DFT results

Al₂Zr₄C₅ (space group No. 164) | anisotropic Eliashberg theory in r²SCAN | superconducting temperature by anisotropic Eliashberg theory in r2SCAN 19.0 K
HgSb2 (space group P-3m1) | anisotropic Eliashberg theory in r²SCAN | superconducting temperature by anisotropic Eliashberg theory in r2SCAN 2.4 K